Computed values

Calculations on tetragonal Ta<sub>5</sub>Ga<sub>3</sub> (I4/mcm, tetragonal) with r2SCAN yield an ε″ (interband, 3 eV) of 15 and an ε″ (interband, 5 eV) of 12.
With r2SCAN, we obtain for monoclinic Ca<sub>2</sub>Au<sub>2</sub>Ga (C2/m, monoclinic) an ε″ (interband, 0.5 eV) of 94, an ε″ (interband, 0.75 eV) of 56, an ε″ (interband, 1 eV) of 34, an ε″ (interband, 1.25 eV) of 21, an ε″ (interband, 1.5 eV) of 18 and an ε″ (interband, 2 eV) of 13.